Computed values

When Fe2KRbI8 (C2/m, monoclinic) is calculated with r2SCAN+U+rVV10, the Curie Weiss temperature is -95 K.
We ran r2SCAN+rVV10 on CdSbSe2Cl (C2/m, monoclinic) and found that its mean Bader basin volume (Cd) is 17.2 Å³, its mean Bader basin volume (Sb) is 24.3 Å³, its mean Bader basin volume (Se) is 29.0 Å³ and its mean Bader basin volume (Cl) is 31.4 Å³.
We ran MS2 on ZrKS2 (R-3m, rhombohedral) (remark: doubtful: it includes the strain energy of another functional's geometry) and found that its formation energy is -1.67 eV per atom.
We ran DFT (r2SCAN) on InFe4Ta (F-43m, cubic) and found that its plasma frequency is 2.16 eV, its rms Fermi velocity is 2.72 ×10⁵ m/s, its resistivity times mean free path is 31.6 ×10⁻¹⁶ Ω m² and its spin polarisation of current is 57 %.